First-principles data

6H-SiC in P63mc | MEAM (force field) | unit cell volume (12 atoms) 124.2 Å³
γ-MoC in P-6m2 | DFT (r2SCAN) | conventional cell volume (Z = 1) 20.68 Å³ | volume per atom 10.34 Å³
Au2AgAl in No. 65 | HSE03+SOC | conventional cell volume 134.4 Å³ | number of formula units Z 2
rutile GeO2 in No. 136 | PBEsol+D3(BJ) | unit-cell volume 56.24 Å³ | number of atoms in the cell 6 | volume per atom 9.374 Å³
LiGdCu2Sb2 in P-3m1 | DFT (r2SCAN) | cell volume V (6 atoms) 118.5 Å³ | volume per atom 19.75 Å³
BaPdS2 in No. 63 | PET-OMat-S+D3(BJ) (machine-learned potential) | unit cell volume 402.1 Å³ | number of formula units Z 4
BaSr4CaO6 in C2/m | hybrid DFT (HSE06) | conventional cell volume 412.8 Å³ | number of atoms in the cell 24
Ba3ZnGa in No. 63 | r2SCAN+rVV10 | conventional cell volume (Z = 4) 773.2 Å³ | volume per atom 38.66 Å³
Cs2GeCl5Br in I4mm | DFT (r2SCAN) | volume of the conventional unit cell 565.0 Å³ | number of formula units Z 2
PdAu2 in I4/mmm | DFT (PBE) | unit cell volume 102.1 Å³ | number of atoms in the cell 6
NbCo6Ni5 in No. 65 | hybrid DFT (HSE06) (remark: doubtful) | volume of the conventional unit cell 297.2 Å³ | number of formula units Z 2
CrPtPdNi in Cmmm | DFT (PBE) | cell volume V (16 atoms) 220.5 Å³